r2SCAN+rVV10 with HSE06 band edges gives Cl on S's site in 1T-ZrS2 in P-3m1 (in the growth that favours it most) (remark: further charges may be stable) a formation energy with Fermi level in mid gap of -0.33 eV.
r2SCAN with HSE06 band edges predicts that a Cl substitutional on O ($\mathrm{Cl_{O}}$) in xenotime erbium(III) phosphate (in the growth environment that most promotes this defect) has a formation energy with Fermi level in mid gap of 3.21 eV.
r2SCAN with HSE06 band edges predicts that a Si substitutional on Al ($\mathrm{Si_{Al}}$) in dialuminum triselenide (Al$_{2}$Se$_{3}$) in Cc (at (0.16, 0.4, 0.49) on Wyckoff site 4a, growth optimized to form this defect) has a formation energy with Fermi level in mid gap of 1.15 eV.
r2SCAN with HSE06 band edges gives a Cl substitutional on S ($\mathrm{Cl_{S}}$) in strontium calcium sulfide (SrCa$_{5}$S$_{6}$) in C2/m (8j site at (0.24, 0.33, 0.75), most favorable growth conditions for the defect) (remark: further charges may be stable) a formation energy with Fermi level in mid gap of -1.34 eV.
r2SCAN+rVV10 with HSE06 band edges gives an O substitutional on Te ($\mathrm{O_{Te}}$) in ScSiTe$_{3}$ in P$\bar{3}$1m (in the growth environment that most promotes this defect) a formation energy with Fermi level in mid gap of 1.57 eV.
r2SCAN with HSE06 band edges predicts that a Cl substitutional on O ($\mathrm{Cl_{O}}$) in Mg$_{4}$Sb$_{2}$O$_{9}$ in P$\bar{3}$c1 (Wyckoff position 12g (0.03, 0.35, 0.91), chemical potential limit giving the lowest defect formation energy) (remark: further charges may be stable) has a formation energy with Fermi level in mid gap of 1.82 eV.
r2SCAN+rVV10 with HSE06 band edges gives a Eu substitutional on Mg ($\mathrm{Eu_{Mg}}$) in SnMgAsP in I2$_{1}$2$_{1}$2$_{1}$ (in the growth environment that most promotes this defect) a formation energy with Fermi level in mid gap of 1.72 eV.
r2SCAN with HSE06 band edges predicts that Sc on In's site in ScIn(BO3)2 in R-3 (in the growth that favours it most) (remark: further charges may be stable) has a formation energy with Fermi level in mid gap of -0.05 eV.
r2SCAN with HSE06 band edges gives the Sr vacancy ($\mathrm{V_{Sr}}$) in Sr$_{3}$O$_{5}$C in I4/mcm (8h site at (0.18, 0.68, 0), under the most favorable growth conditions for the defect) (remark: further charges may be stable) a formation energy with Fermi level in mid gap of -1.67 eV.
r2SCAN with HSE06 band edges gives the H interstitial ($\mathrm{H_{i}}$) in corundum-type Ta$_{2}$Mg$_{4}$O$_{9}$ in P$\bar{3}$c1 (in the growth environment that most promotes this defect) a formation energy with Fermi level in mid gap of 0.94 eV.
r2SCAN with HSE06 band edges gives S on P's site in MoFe2P12 in Pbcn (site 8d at 0.2 0.03 0.5, in the growth that favours it most) (remark: further charges may be stable) a formation energy with Fermi level in mid gap of 0.59 eV.
r2SCAN+rVV10 with HSE06 band edges gives Se vacancy in Mg3HgSe4 in Pmn21 (site 2a at 0 0.18 0.37, in the growth that favours it most) (remark: further charges may be stable) a formation energy with Fermi level in mid gap of 2.25 eV.
r2SCAN with HSE06 band edges predicts that a La substitutional on Ca ($\mathrm{La_{Ca}}$) in orthorhombic calcium zirconium trioxide (in the growth environment that most promotes this defect) (remark: further charges may be stable) has a formation energy with Fermi level in mid gap of -1.78 eV.
r2SCAN+rVV10 with HSE06 band edges gives interstitial Hg in cinnabar (HgS) in P3221 (in the growth that favours it most) a formation energy with Fermi level in mid gap of 1.60 eV.